CdSbO2F (#11) by r2SCAN+rVV10 (remark: has imaginary modes; without LO-TO splitting) => ω_max(Γ) 675 cm-1
Cs2RbCoO6 (#225) by PET-OMat-S (machine-learned potential) (remark: without LO-TO splitting) => ω_max(Γ) 592 cm-1
PtS6F2 (#12) by rVV10 (remark: without LO-TO splitting) => ω_max(Γ) 508 cm-1
Zn2Cd4SeTe5 (#156), (0001) biaxial strain, ε = +1.5% by CHGNet 0.3.0 (machine-learned potential) (remark: without LO-TO splitting) => ω_max(Γ) 147 cm-1
Ir2AuCu21 (#10) by PET-OMat-S (machine-learned potential) (remark: without LO-TO splitting) => ω_max(Γ) 233 cm-1
SiGe4C (#156) by HISS (remark: without LO-TO splitting) => ω_max(Γ) 692 cm-1
ZrNbRuC (#186) by MACE-MPA-0 (machine-learned potential) (remark: without LO-TO splitting) => ω_max(Γ) 525 cm-1
Sn2BiSbTe5 (#160) by rVV10 (remark: without LO-TO splitting) => ω_max(Γ) 148 cm-1